Computed values

Compound & Symmetry & Theory & Result \\
\hline
Ba2PdIrO6 & I4/m & r2SCAN & unit cell volume 283.0 Å³; number of formula units Z 2 \\
MoW2Se4Te2 & P3m1 & rVV10 & unit cell volume 212.4 Å³; number of atoms in the cell 9 \\